DFT results

## Pt₃In₀.₂₅Zn₀.₇₅ (Pm3̄m, cubic), chemically disordered alloy
r2SCAN meta-GGA results
average Pt–In nearest-neighbor distance: 2.81 Å
average Pt–Zn nearest-neighbor distance: 2.76 Å

## cubic HfNbF₆ (Fm3̄m, cubic)
SevenNet-l3i5 (machine-learned potential) results
lowest q = 0 optical phonon frequency ν_opt (minus sign if imaginary): 35.44 cm^-1

## tetragonal Fr₃Pb₂F₇ (I4/mmm, tetragonal)
r2SCAN meta-GGA results
electron effective mass mn* (density of states): 0.99 mₑ
conduction band effective density of states Nc at room temperature: 2.5e+19 cm⁻³
CB1–CB2 separation: 0.00 eV
hole effective mass: 0.63 mₑ
density of states effective mass of holes: 1.3 mₑ
valence-band effective DOS at room temperature: 3.5e+19 cm⁻³

## orthorhombic PbHfS₃ (Pnma, orthorhombic), p-type conduction
r2SCAN with spin–orbit coupling results
maximum PF/τ at room temperature: 8.0 ×10¹⁰ W/(m K² s)
maximum PF/τ at 600 K: 16 ×10¹⁰ W/(m K² s)
maximum PF/τ at 900 K: 24 ×10¹⁰ W/(m K² s)

## trigonal Mg₂Zn₄Se₃Te₃ (P3m1, trigonal)
GGA-PBEsol results
remark: doubtful
⟨ε∞⟩: 7.350
directionally averaged lattice thermal conductivity κL at room temperature: 5.423 W/(m·K)
κL (⊥ c, 300 K): 6.285 W/(m·K)
c-axis κ_lat at room temperature: 3.698 W/(m·K)
average lattice thermal conductivity of the isotopically pure crystal at room temperature: 5.594 W/(m·K)
polarization-averaged long-wavelength refractive index: 2.711

## monoclinic MnSb₄ (C2/m, monoclinic)
r2SCAN+rVV10 results
calculated energy gap: 0.00 eV

## monoclinic Sr₃ZrSe₅ (C2/m, monoclinic)
r2SCAN+rVV10 results
calculated density: 4.39 g/cm3
ΔE vs. competing phases: 43 meV per atom
crystal binding energy relative to isolated atoms: 4.89 eV atom⁻¹

## CuGa2AsSe2 (I-4m2), (100) surface, ending in CuGa2AsSe2 over CuGa2AsSe2, from the bulk band edges
r2SCAN meta-GGA results
surface ionisation energy: 4.76 eV

## tetragonal SrCrCuAs₂ (I4̄m2, tetragonal)
r2SCAN meta-GGA results
11 component of the elastic stiffness tensor in Voigt notation: 118 GPa
12 component of the elastic stiffness tensor in Voigt notation: 30.0 GPa
13 component of the elastic stiffness tensor in Voigt notation: 46.8 GPa
33 component of the elastic stiffness tensor in Voigt notation: 76.4 GPa
44 component of the elastic stiffness tensor in Voigt notation: 21.8 GPa
66 component of the elastic stiffness tensor in Voigt notation: 28.6 GPa

## B2 ScAl (Pm3̄m, cubic)
r2SCAN meta-GGA results
⟨q_Bader⟩(Sc): 1.28 e
⟨q_Bader⟩(Al): -1.28 e

## α2-Ti₃Al (202̄1)/tetragonal Si₃Ge (110) [diamond structure (100)] stack
r2SCAN+rVV10 results
shortest nearest-neighbor distance across the interface: 2.45 Å
interface dipole potential: -0.20 eV

## trigonal KCdAsF₆ (P312, trigonal)
r2SCAN meta-GGA results
band gap Eg neglecting spin-orbit coupling (r2SCAN): 4.62 eV

## rhombohedral La₂Co₃Si (R3̄m, rhombohedral)
r2SCAN meta-GGA results
400–700 nm absorption cross section per volume of a sphere in water in the small-particle limit: 12 μm²/μm³
700–1350 nm absorption cross section per volume of a sphere in water in the small-particle limit: 4.3 μm²/μm³

## monoclinic Ba₂GeAs₂ (P2₁/c, monoclinic)
r2SCAN meta-GGA results
modulus of rigidity: 23 GPa
Young's modulus: 57 GPa

## tetragonal La₅MgIn₄ (P4/mmm, tetragonal)
r2SCAN meta-GGA results
Fermi-level spin polarization: -12 %

## monoclinic Ca₃MgNp₂N₆ (C2/m, monoclinic)
r2SCAN shifted to the HSE06 gap results
calculated blueshift of the absorption onset from the bandgap: 0.04 eV
direct-transition absorption onset at α = 10 × 10⁴ cm⁻¹: 2.47 eV
direct absorption coefficient at 589 nm: 6.9 per μm
ideal solar cell efficiency for a 0.5 μm thick absorber with direct absorption only: 27.8 %

## orthorhombic MgSiP₂ (Pna2₁, orthorhombic), Si-on-P antisite defect (Si_P), 4a (0.1, 0.15, 0.4), allowed μi giving the lowest defect ΔHf
r2SCAN with HSE06 band edges results
defect formation energy at mid-gap: 1.72 eV

## monoclinic Pb₃O(OH)₂I₂ (C2/m, monoclinic), (100) slab, I termination above Pb
r2SCAN meta-GGA results
filled surface-state position with respect to the VB maximum: 0.15 eV
isotropic part of the surface stress tensor (positive for tension): 0.4 N/m

## orthorhombic Sc₂TeSe₂ (Immm, orthorhombic)
r2SCAN+rVV10 results
44 component of the elastic stiffness tensor in Voigt notation: 19.6 GPa
55 component of the elastic stiffness tensor in Voigt notation: 40.4 GPa
66 component of the elastic stiffness tensor in Voigt notation: 31.7 GPa

## tetragonal FeCo₂AuN (P4/mmm, tetragonal)
r2SCAN meta-GGA results
Fe 3d partial density of states at the Fermi level per eV per Fe atom: 0.69
Co 3d partial density of states at the Fermi level per eV per Co atom: 0.79
Au 5d partial density of states at the Fermi level per eV per Au atom: 0.15
N 2p partial density of states at the Fermi level per eV per N atom: 0.12

## triclinic Ca₃Al₃N₅ (P1̄, triclinic)
G0W0@r2SCAN, before the exciton results
calculated fundamental gap from G0W0 without electron–hole interaction: 4.34 eV

## hexagonal Mn₂AlC (P6₃/mmc, hexagonal), j: 0.9, double counting: fixed, bands: r2scan, kelvin: 600
r2SCAN+DMFT at 600 K with J = 0.9 eV and a fixed double counting results
magnetic-ion contribution to the states at the poorer edge of the DMFT gap (0 if there is no gap or a wide band sets it): 0.00 %

## orthorhombic GeSi₄C (Imm2, orthorhombic)
GGA-PBEsol results
heat of formation: 0.18 eV atom⁻¹

## tetragonal Ca₂MgAu₃Ga₄ (P4̄m2, tetragonal)
r2SCAN meta-GGA results
⟨q_Bader⟩(Ca): 1.43 e
⟨q_Bader⟩(Mg): 1.52 e
⟨q_Bader⟩(Au): -1.36 e
⟨q_Bader⟩(Ga): -0.07 e

## rhombohedral CuCo₃S₈ (R3̄, rhombohedral)
r2SCAN meta-GGA results
magnitude of the Co quadrupole coupling constant: 19.2 MHz
highest nuclear quadrupole resonance frequency of cobalt: 3.69 MHz

## orthorhombic MgZrGe (Pnma, orthorhombic)
r2SCAN meta-GGA results
average interband ε₂ between 800 and 2500 nm: 29

## cubic Mg₆HfO₈ (Fm3̄m, cubic), lattice fixed to that of Mg₆GeO₈
HSE06 hybrid DFT results
calculated energy gap: 6.79 eV

## trigonal Co₆PtGe₄ (P3m1, trigonal), -3% equibiaxial strain in (0001)
HSE06 hybrid DFT results
remark: doubtful: the cell isn't fully relaxed
calculated energy gap: 0.00 eV

## tetragonal Y₃Rh₂Cu (P4/mmm, tetragonal)
r2SCAN meta-GGA results
L*: 74
color coordinate a*: 4
CIELAB b*: 10
chroma C*: 11

## CoPt2Ni (P2/m), -1.2% biaxial strain in the (001) plane
HSE06 hybrid DFT results
magnetic moment: 0.87 μ_B/atom

## orthorhombic V₃SiN (Cmcm, orthorhombic)
r2SCAN meta-GGA results
11 component of the elastic stiffness tensor in Voigt notation: 380 GPa
12 component of the elastic stiffness tensor in Voigt notation: 169 GPa
13 component of the elastic stiffness tensor in Voigt notation: 172 GPa
22 component of the elastic stiffness tensor in Voigt notation: 322 GPa
23 component of the elastic stiffness tensor in Voigt notation: 154 GPa
33 component of the elastic stiffness tensor in Voigt notation: 465 GPa

## hexagonal Mg₂AuAl₃ (P6₃/mmc, hexagonal)
r2SCAN meta-GGA results
DOS at the Fermi level (SOC included): 0.25 per eV per atom